Calculated properties

compound; space group; method; total spin magnetisation (μ₀M_spin) [T]
AgGaCr4Se8; F-43m; r2SCAN + SOC; 0.46
VO₂; Cc; r2SCAN + SOC; 0.34
CrPd₄PtP; P4/mmm; r2SCAN + SOC; 0.40
CuMoTeO₆; P4̄2₁m; r2SCAN + SOC; 0.10
CsCr(CO₃)₂; R3̄; r2SCAN + SOC; 0.25
FeNi₆Cu; P6̄m2; r2SCAN + SOC; 0.96
SrFeF₆; P1̄; r2SCAN + SOC; 0.46
CoIr; Cm; r2SCAN + SOC; 1.09
FeRhS₄; P2₁/c; r2SCAN + SOC; 0.12
CoCrSe₃; Cmc2₁; r2SCAN + SOC; 0.53